Computed values

Formula; Space group; Case; Method; Quasiparticle renormalization factor Z at E_F from G₀W₀ on top of r²SCAN; G0W0/r2SCAN relative band narrowing at E_F [%]; r2SCAN+G0W0 occupied QP bandwidth [eV]
Hf2TaC2N; P4/nmm; start: r²SCAN; G0W0@r2SCAN; 0.75; -4; 8.56